Q: What does r²SCAN+rVV10 give for the Ir3Li3Pt2Sn5Ti5(105) surface (No. 119) (remark: may be polar)?
A: The surface energy is 1.89 J/m2.

Q: What does HSE give for USiPO (Pmc21)?
A: The calculated least direct gap is 0.37 eV.

Q: What does r²SCAN give for GaO6PbTe (No. 163)?
A: The states at Fermi level with spin-orbit coupling is 0.24 per eV per atom.

Task: estimate the r²SCAN+D3(BJ) result for C4H6Se4 (No. 14) (on the lattice of C4H6S4).
Answer: shear modulus (Hill average) 7.64 GPa, Young's modulus (Hill average) 20.81 GPa and Poisson's ratio (Hill average) 0.362

Q: What does GGA-PBEsol give for MgPb3SeTe3 (No. 38)?
A: The lowest optical phonon at the zone centre (negative if imaginary) is 27.65 cm⁻¹.

Task: estimate the r²SCAN+rVV10 result for chromium ditelluride (No. 186).
Answer: states at Fermi level with spin-orbit coupling 0.45 per eV per atom

Q: What does r²SCAN give for Al3BN4 (No. 8) (remark: has imaginary modes)?
A: The most imaginary phonon frequency is -200 cm-1, the highest phonon frequency is 1021 cm-1 and the highest longitudinal phonon frequency at gamma is 1021 cm-1.

Task: estimate the HSE result for F6FeZr (No. 123) (P4/mmm order with 67% unlike pairs).
Answer: largest spin moment on one atom 3.761 μB